Calculated properties

- cubic Co2HfSc (Fm-3m): HSE06 magnetic moment 1.11 μB per formula unit
- triclinic Ba3O19V6 (P1): r2SCAN0 total magnetic moment 0.00 μB/formula unit
- monoclinic Ba7Mo4O19 (C2/m): r²SCAN total magnetic moment 0.00 μB/formula unit
- tetragonal Ca4In2N (I41/amd): r²SCAN magnetic moment 0.00 μB/formula unit